DFT results

compound & space group & theory & result \\
\hline
TiSnO4 & I-4m2 & DFT (r2SCAN) & unit-cell volume (Z = 2) 152.2 Å³; volume per atom 12.68 Å³ \\
rhombohedral RbClF2 & R-3m, #166 & r2SCAN+rVV10 & unit cell volume (hexagonal axes) 220.9 Å³; number of atoms in the cell 12 \\
monoclinic Sc4SbTeS2 & P2/m, #10 & DFT (r2SCAN) & unit cell volume (Z = 1) 170.0 Å³ \\
monoclinic AlZnCu4 & C2/m, #12 & hybrid DFT (HSE06) & volume of the conventional unit cell (12 atoms) 152.3 Å³ \\
hexagonal beryllium (Be) & P63/mmc, #194 & r2SCAN+rVV10 & conventional cell volume 15.80 Å³; number of atoms in the cell 2 \\
SnGe4SeTe4 & I4/mmm & DFT (r2SCAN) & cell volume 535.3 Å³; number of formula units Z 2 \\
Rb2I3BrF2 & I4mm & DFT (PBEsol) & volume of the unit cell 535.7 Å³; number of atoms in the cell 16 \\
trigonal AlGaY4As6 & P3m1, #156 & DFT (PBEsol) & cell volume 351.5 Å³; number of formula units Z 1; volume per atom 29.29 Å³ \\
SrWO3 & Pm-3m & DFT (r2SCAN) & unit cell volume (Z = 1) 63.50 Å³; volume per atom 12.70 Å³ \\
Ag4Ga & I-42m & DFT (r2SCAN) & unit cell volume 186.1 Å³; number of formula units Z 2; volume per atom 18.61 Å³ \\
orthorhombic PbPd8Co4Sb3 & Pmm2, #25 & DFT (PBE) & unit cell volume (Z = 1) 254.9 Å³ \\
monoclinic NbTaO2S2 & Cm, #8 & PBE+D3(BJ) & volume of the unit cell 190.3 Å³; number of atoms in the cell 12; volume per atom 15.85 Å³ \\
tetragonal CuYSiSe4 & I-4, #82 & r2SCAN+rVV10 & cell volume V (14 atoms) 318.8 Å³ \\
monoclinic Al3GaN4 & Pm, #6 & MACE-MPA-0+D3(BJ) (machine-learned potential) & conventional cell volume (8 atoms) 85.55 Å³ \\
rhombohedral Ac4GeSe3 & R-3m, #166 & DFT (r2SCAN) & volume of the unit cell (hexagonal axes) 787.2 Å³; number of atoms in the cell 24 \\
orthorhombic MgHgCd2Te4 & Pmm2, #25 & r2SCAN+D3(BJ)+SOC & unit-cell volume 273.6 Å³; number of atoms in the cell 8 \\
cubic Cr4VTi & F-43m, #216 & hybrid DFT (HSE06) & unit cell volume 299.6 Å³; number of atoms in the cell 24; volume per atom 12.48 Å³ \\
tetragonal Zn2HgMgTe4 & I-4, #82 & DFT (r2SCAN) & volume of the unit cell 503.0 Å³; number of formula units Z 2; volume per atom 31.44 Å³ \\
Au2PdInSb & P3m1 & rVV10 & cell volume (Z = 1) 115.8 Å³ \\
rhombohedral Hg3MgSeTe3 & R3m, #160 & DFT (LDA) & cell volume V (hexagonal axes) 773.4 Å³; number of formula units Z 3 \\
tetragonal Bi3Sr4Rb3KAs & I4mm, #107 & Hartree-Fock+SOC & volume of the unit cell 1222 Å³; number of formula units Z 2 \\
tetragonal Ru4FeMnTa2 & I4/mmm, #139 & hybrid DFT (HSE06) & cell volume V (Z = 2) 234.3 Å³; volume per atom 14.64 Å³ \\
tetragonal Ti4O5 & I4/m, #87 & DFT (PBEsol) & unit-cell volume 176.6 Å³; number of formula units Z 2; volume per atom 9.810 Å³ \\
monoclinic Ga15NiSi8Te8 & C2, #5 & r2SCAN+rVV10 & volume of the conventional unit cell 1595 Å³; number of formula units Z 2; volume per atom 24.92 Å³ \\